## Ba2ScNbO6 (P4/mmm)
SevenNet-l3i5 (machine-learned potential) results
cell volume V (Z = 1): 145.7 Å³

## wurtzite beryllia (#186)
MACE-MPA-0 (machine-learned potential) results
cell volume V: 28.28 Å³
number of atoms in the cell: 4
volume per atom: 7.070 Å³

## Au2AgPd3In2 (#21)
DFT-HSE06 results
cell volume V: 274.4 Å³
number of atoms in the cell: 16

## Zr2N2Se (#164)
PET-OMat-S (machine-learned potential) results
cell volume V (5 atoms): 77.43 Å³

## AuH4WNTe4 (I-4)
HSE06+D3 results
cell volume V (Z = 2): 466.5 Å³

## InGa2Sb3 (#8)
DFT-r2SCAN results
cell volume V (12 atoms): 370.3 Å³

## Ta3VB8 (P6/mmm)
DFT-r2SCAN results
cell volume V: 105.4 Å³
number of atoms in the cell: 12

## 3C-germanium carbide
DFT-PBE results
cell volume V (Z = 4): 97.80 Å³

## SnGeO4 (#65)
DFT-PBEsol results
cell volume V: 129.5 Å³
number of formula units Z: 2
volume per atom: 10.80 Å³

## AlB3P4 (Amm2)
rVV10 results
cell volume V: 595.0 Å³
number of atoms in the cell: 32

## OsC3O3F2 (#144)
DFT-r2SCAN results
cell volume V (Z = 3): 541.9 Å³

## Sn4Ta4TeSe3 (#107)
BEEF-vdW results
cell volume V: 593.7 Å³
number of formula units Z: 2

## Tl2PdHgCl6 (#12)
DFT-r2SCAN results
cell volume V: 580.1 Å³
number of formula units Z: 2
volume per atom: 29.01 Å³

## Ta2V3Re6Si (#38)
DFT-PBEsol results
cell volume V (Z = 2): 344.5 Å³

## AcF2I (P-3m1)
r²SCAN+rVV10 results
cell volume V (Z = 2): 191.7 Å³

## Ga7PBi6 (I-4m2)
BEEF-vdW results
cell volume V (Z = 2): 907.4 Å³

## Na2CaH2Cl2 (#123)
PBE+D3(BJ) results
cell volume V: 156.1 Å³
number of formula units Z: 1

## Ag2Ga (#10)
PET-MAD-S 1.6 (machine-learned potential) results
cell volume V (Z = 2): 102.2 Å³

## A15 Mo3Ga
DFT-PBE results
cell volume V: 122.6 Å³
number of atoms in the cell: 8

## Ti3VMoC5 (#8)
GFN1-xTB (tight binding) results
cell volume V (Z = 2): 187.9 Å³

## InGaTe2 (#140)
DFT-r2SCAN results
cell volume V: 494.5 Å³
number of formula units Z: 4

## CuScTe2 (C2/m)
HSE06+D3 results
cell volume V (16 atoms): 379.5 Å³

## Sc3In2GaN6 (#12)
DFT-r2SCAN results
cell volume V: 276.6 Å³
number of formula units Z: 2

## In3GaN4 (#7)
MS2 results
cell volume V: 230.7 Å³
number of formula units Z: 2

## Rb3WO4F (#140)
DFT-PBEsol results
cell volume V: 717.5 Å³
number of atoms in the cell: 36
volume per atom: 19.93 Å³

## potassium telluride (K2Te) (#225)
DFT-PBE results
cell volume V (Z = 4): 559.4 Å³

## MnRh2Ga2Al2 (#166)
DFT-r2SCAN results
cell volume V (hexagonal axes, Z = 3): 310.8 Å³

## Y2Cu2O5 (Pnma)
DFT-r2SCAN results
cell volume V: 494.3 Å³
number of formula units Z: 4
volume per atom: 13.73 Å³

## BaSe2 (I4/mmm)
PET-OMAD-S+D3(BJ) (machine-learned potential) results
cell volume V: 175.6 Å³
number of atoms in the cell: 6
volume per atom: 29.27 Å³

## CuAgAl2S3Te (#6)
DFT-r2SCAN results
cell volume V: 356.7 Å³
number of atoms in the cell: 16
volume per atom: 22.29 Å³

## PtAu (#221)
DFT-r2SCAN results
cell volume V: 32.92 Å³
number of formula units Z: 1
volume per atom: 16.46 Å³

## Ag8Ga7AlO16 (#1)
r²SCANh results
cell volume V: 430.1 Å³
number of formula units Z: 1